Within r²SCAN+rVV10 with HSE06 band edges, K(110) deposited on SrF2(110) (fluorite structure) is found to have an electron barrier of 1.64 eV.

the InGaAs2(001)–CoSi interface was studied in r²SCAN with HSE06 band edges (remark: this method failed a lab check: a barrier's change between two contacts on one III–V crystal; this method failed a lab check: a barrier's change between two nitrides or other such compounds on Si or Ge), where its electron barrier equals -0.0207 eV and its hole barrier equals 0.540 eV.

Within r²SCAN+rVV10 with HSE06 band edges, Cr(110) deposited on YAlO3(001) (orthorhombic perovskite structure) is found to have an electron barrier of 2.84 eV.

Within r²SCAN with HSE06 band edges, the 6H-SiC(0001)–ScCo2 interface (remark: this method failed its lab check) is found to have an electron barrier of 1.36 eV and a hole barrier of 1.55 eV.

Within r²SCAN with HSE06 band edges, TiNi2Ga on 6H-SiC(000-1) (remark: this method failed its lab check) is found to have an electron barrier of 1.22 eV and a hole barrier of 1.69 eV.

Within r²SCAN+rVV10 with HSE06 band edges, a Tm(0001) (P63/mmc)/Sm2O2Se(01-11) (P-3m1) Schottky contact (remark: this method failed a lab check: a barrier's change between two metals on one substrate; 4f levels left out) is found to have an electron barrier of 0.44 eV and a hole barrier of 2.53 eV.

a Mo(111) (Im-3m)/BN(0001) (P63/mmc) Schottky contact was studied in r²SCAN+rVV10 with HSE06 band edges (remark: this method failed a lab check: a barrier's change between two metals on one substrate), where its electron barrier equals 1.36 eV and its hole barrier equals 4.15 eV.

a CoSn(10-10) (P6/mmm)/AgGaSe2(110) (I-42d) Schottky contact was studied in r²SCAN+rVV10 with HSE06 band edges (remark: this method failed a lab check: a barrier's change between two metals on one substrate), where its electron barrier equals 0.35 eV and its hole barrier equals 1.04 eV.

Within r²SCAN+rVV10 with HSE06 band edges, an Ir(100) (Fm-3m)/InGaAs2(001) (P-4m2) [zincblende (100)] Schottky contact (remark: this method failed a lab check: a barrier's change between two metals on one substrate) is found to have an electron barrier of 0.16 eV and a hole barrier of 0.40 eV.

Within r²SCAN+rVV10 with HSE06 band edges, a Ni2Ge(100) (Pnma)/HfZrO4(001) (P-1) [baddeleyite (001)] Schottky contact (remark: this method failed a lab check: a barrier's change between two metals on one substrate) is found to have an electron barrier of 1.15 eV and a hole barrier of 4.22 eV.

a Ru5Si3(110) (Pbam)/InGaSb2(100) (P-4m2) [zincblende (110)] Schottky contact was studied in r²SCAN+rVV10 with HSE06 band edges (remark: this method failed a lab check: a barrier's change between two metals on one substrate), where its electron barrier equals 0.19 eV and its hole barrier equals -0.08 eV.

Within r²SCAN+rVV10 with HSE06 band edges, Mo(110) on HfO2(101) (tetragonal zirconia structure) is found to have an electron barrier of 2.03 eV.

a Nb3Si2(110) (P4/mbm)/GaAs(110) (F-43m) Schottky contact was studied in r²SCAN+rVV10 with HSE06 band edges (remark: this method failed a lab check: a barrier's change between two metals on one substrate), where its electron barrier equals 0.72 eV and its hole barrier equals 0.59 eV.

the SiGe(001)–BeCu interface was studied in r²SCAN with HSE06 band edges (remark: this method failed its lab check), where its electron barrier equals 0.67 eV and its hole barrier equals 0.36 eV.

the AlSb(110)–Co interface was studied in r²SCAN with HSE06 band edges (remark: this method failed a lab check: a barrier's change between two contacts on one III–V crystal; this method failed a lab check: a barrier's change between two nitrides or other such compounds on Si or Ge), where its electron barrier equals 0.94 eV and its hole barrier equals 0.63 eV.

Within r²SCAN+rVV10 with HSE06 band edges, Pmmn Cu3Sn(100) on P-3m1 ZrSe2(0001) (remark: this method failed a lab check: a barrier's change between two metals on one substrate) is found to have an electron barrier of 0.13 eV and a hole barrier of 0.72 eV.

Within r²SCAN+rVV10 with HSE06 band edges, a Tm(0001) (P63/mmc)/CdTe(110) (F-43m) Schottky contact (remark: this method failed a lab check: a barrier's change between two metals on one substrate; 4f levels left out) is found to have an electron barrier of 0.03 eV and a hole barrier of 1.26 eV.

a Ru(10-11) (P63/mmc)/BAs(110) (F-43m) Schottky contact was studied in r²SCAN+rVV10 with HSE06 band edges (remark: this method failed a lab check: a barrier's change between two metals on one substrate), where its electron barrier equals 1.24 eV and its hole barrier equals 0.51 eV.

Within r²SCAN+rVV10 with HSE06 band edges, the 1L antimonene/Ga(010) interface (remark: the sheet didn't stay whole; this method failed a lab check: a barrier's change between two contacts, against spectra) is found to have an electron barrier of 0.820 eV and a hole barrier of 0.650 eV.

Within r²SCAN with HSE06 band edges, the Si(111)–HfB2 interface (remark: this method failed its lab check) is found to have an electron barrier of 0.47 eV and a hole barrier of 0.65 eV.

Cmcm NiB(111) on P63/mmc MnTe(10-12) was studied in r²SCAN+rVV10 with HSE06 band edges (remark: this method failed a lab check: a barrier's change between two metals on one substrate), where its electron barrier equals 0.881 eV and its hole barrier equals 0.184 eV.

the Er3Si5/Si interface with Er3Si5(0001) ∥ Si(111) was studied in r2SCAN meta-GGA (remark: an idealized interface; this method failed its lab check), where its electron barrier equals 0.10 eV and its hole barrier equals 0.68 eV.

the diamond(111)–VIr interface was studied in r²SCAN with HSE06 band edges (remark: this method failed its lab check), where its electron barrier equals 3.91 eV and its hole barrier equals 1.39 eV.

a-Ca0.8Hf0.2O1.2 on GaN was studied in r²SCAN with hybrid band edges (remark: a learned potential made the glass; this method failed a lab check: barrier for electrons), where its electron barrier equals 1.354 eV.